Computed values

We ran r2SCAN+rVV10 on CdF2·2H2O (C2/m) and found that its energy above the hull (EAH) is 19 meV/atom, its cohesive energy per atom is 3.55 eV atom⁻¹ and its density is 3.61 g/cc.
We ran r2SCAN+U on NaNiAlF6 (P42nm) and found that its energy above the hull (EAH) is 27 meV/atom and its density is 3.69 g/cc.
When Ba2HTeO6 (P1) is calculated with r2SCAN, the energy above the hull (EAH) is 90 meV/atom, the cohesive energy per atom is 4.48 eV atom⁻¹, the density is 5.48 g/cc and the formation energy per atom including spin-orbit coupling is -1.903 eV atom⁻¹.
When RbAgCeF6 (P312) is calculated with r2SCAN, the energy above the hull (EAH) is 83 meV/atom, the cohesive energy per atom is 4.55 eV atom⁻¹ and the density is 3.86 g/cc.
Experimentally, Ba2CaNpO6 (phase not stated) has a formation enthalpy of -3159.3 kJ/mol (298.15 K). When Ba2CaNpO6 (P21/c) is calculated with r2SCAN, the energy above the hull (EAH) is 0.0 meV/atom, the cohesive energy per atom is 6.06 eV atom⁻¹, the density is 6.65 g/cc and the formation energy per atom including spin-orbit coupling is -3.339 eV atom⁻¹.
When Ba3Yb2MoO9 (P-3m1) is calculated with r2SCAN, the energy above the hull (EAH) is 0.0 meV/atom, the cohesive energy per atom is 5.83 eV atom⁻¹, the density is 7.35 g/cc and the formation energy per atom including spin-orbit coupling is -3.085 eV atom⁻¹.
We ran r2SCAN on BaSrAm2O6 (P21/m) and found that its energy above the hull (EAH) is 14 meV/atom, its cohesive energy per atom is 5.61 eV atom⁻¹, its density is 8.29 g/cc and its formation energy per atom including spin-orbit coupling is -3.152 eV atom⁻¹.
We ran r2SCAN+rVV10 on SnGeTe3 (P21/c) and found that its energy above the hull (EAH) is 47 meV/atom, its cohesive energy per atom is 3.12 eV atom⁻¹, its density is 5.70 g/cc and its formation energy per atom including spin-orbit coupling is -0.107 eV atom⁻¹.